First-principles data

Calculations on interstitial H in Ca3PrPd4 (P4/mmm) with r2SCAN meta-GGA (remark: 4f moments left out) yield a binding energy for single-H insertion of 0.47 eV, an excess volume of the cell with one added H atom over the pristine cell of 1.7 Å^3 and a difference in total cell magnetic moment (with minus without one interstitial H atom) of 0.00 Bohr magnetons. Calculations on interstitial H in ZrPt5Ga2 (I4/mmm) with r2SCAN meta-GGA yield a binding energy for single-H insertion of -1.08 eV, an excess volume of the cell with one added H atom over the pristine cell of 3.8 Å^3 and a difference in total cell magnetic moment (with minus without one interstitial H atom) of 0.00 Bohr magnetons. With r2SCAN meta-GGA, we obtain for H_i in hexagonal GdNiAl (P-62m) a binding energy for single-H insertion of 0.60 eV, an excess volume of the cell with one added H atom over the pristine cell of 4.0 Å^3 and a difference in total cell magnetic moment (with minus without one interstitial H atom) of -0.08 Bohr magnetons. Calculations on H_i in tetragonal TiCoGa5 (P4/mmm) with BEEF-vdW yield a binding energy for single-H insertion of -1.00 eV, an excess volume of the cell with one added H atom over the pristine cell of 3.6 Å^3 and a difference in total cell magnetic moment (with minus without one interstitial H atom) of 0.00 Bohr magnetons. With r2SCAN meta-GGA, we obtain for H_i in cubic ThUAl4 (F-43m) a binding energy for single-H insertion of -0.17 eV, an excess volume of the cell with one added H atom over the pristine cell of 2.7 Å^3 and a difference in total cell magnetic moment (with minus without one interstitial H atom) of -0.61 Bohr magnetons. Calculations on H_i in tetragonal ZrIrAl5 (P4/mmm) with r2SCAN meta-GGA yield a binding energy for single-H insertion of -0.36 eV, an excess volume of the cell with one added H atom over the pristine cell of 2.0 Å^3 and a difference in total cell magnetic moment (with minus without one interstitial H atom) of 0.00 Bohr magnetons. With r2SCAN meta-GGA, we obtain for H_i in rhombohedral GdNiAl4Ge2 (R-3m) a binding energy for single-H insertion of -0.28 eV, an excess volume of the cell with one added H atom over the pristine cell of 2.1 Å^3 and a difference in total cell magnetic moment (with minus without one interstitial H atom) of 0.01 Bohr magnetons. With r2SCAN meta-GGA, we obtain for H_i in tetragonal Lu5Pt2Ga (I4/mcm) a binding energy for single-H insertion of 1.16 eV, an excess volume of the cell with one added H atom over the pristine cell of 0.0 Å^3 and a difference in total cell magnetic moment (with minus without one interstitial H atom) of 0.00 Bohr magnetons.